We ran r2SCAN meta-GGA on trigonal MgCd5Se4Te2 (P3m1) and found that its volume is 30.5 Å^3/atom.
When orthorhombic Zr2ScN (Cmmm) is calculated with PET-MAD-S 1.6 (machine-learned potential), the volume is 18.4 Å^3/atom.